First-principles data

Calculations on zincblende aluminum monophosphide [F-43m, no. 216] with MACE-MPA-0 (machine-learned potential) yield a volume of the unit cell of 165.4 Å³ and a number of atoms in the cell of 8.

With PBE, we obtain for beta-nickel diarsenide a volume of the unit cell of 101.2 Å³ and a number of atoms in the cell of 6.

With PBEsol+D3(BJ), we obtain for Mg4ZnO5 [Immm] a volume of the unit cell of 186.2 Å³ and a number of atoms in the cell of 20.

With PBE, we obtain for CrMoO6 [P4/mmm, no. 123] a volume of the unit cell (8 atoms) of 102.9 Å³ and a volume per atom of 12.86 Å³.

Calculations on GdAlO3 (gadolinium orthoaluminate) [P3m1, no. 156] with SevenNet-0 (machine-learned potential) yield a volume of the unit cell of 63.86 Å³, a number of atoms in the cell of 5 and a volume per atom of 12.77 Å³.

Calculations on Ca2BO3F [R-3c, no. 167] with r2SCAN yield a volume of the unit cell (hexagonal axes, 42 atoms) of 926.7 Å³.

With PBE, we obtain for GdMoN2S [Cmcm] a volume of the unit cell (Z = 4) of 295.2 Å³.

With r²SCAN+U, we obtain for AgCrF6 [P-1, no. 2] a volume of the unit cell (8 atoms) of 103.2 Å³ and a volume per atom of 12.90 Å³.

With BEEF-vdW, we obtain for Ag4Al3 [I4mm] a volume of the unit cell of 245.1 Å³ and a number of atoms in the cell of 14.

With r²SCAN+D3(BJ), we obtain for Hf2SeTe3 [P-3m1, no. 164] a volume of the unit cell of 354.4 Å³, a number of atoms in the cell of 12 and a volume per atom of 29.54 Å³.

With MACE-MPA-0 (machine-learned potential), we obtain for Nb2CoSi2 [Immm, no. 71] a volume of the unit cell (10 atoms) of 142.0 Å³.

Calculations on CH4N2Te [Pnma, no. 62] with r²SCAN+D3(BJ) yield a volume of the unit cell of 436.2 Å³ and a number of formula units Z of 4.

With HSE06, we obtain for In5Ga2AsSb6 [R3m, no. 160] a volume of the unit cell (hexagonal axes) of 1359 Å³ and a number of formula units Z of 3.

Calculations on HfSi7C8 [P3m1, no. 156] with GFN1-xTB (tight binding) yield a volume of the unit cell of 190.3 Å³ and a number of atoms in the cell of 16.

With SCAN, we obtain for BaAlSiH [P3m1, no. 156] a volume of the unit cell (Z = 1) of 85.02 Å³.

With r2SCAN, we obtain for LaAuRuO4 [P21/m, no. 11] a volume of the unit cell of 206.2 Å³ and a number of formula units Z of 2.